DFT results

Crystal, Symmetry, Functional, Volume [Å³/atom]
Mn2O3(OH), Pm, r2SCAN+U, 9.0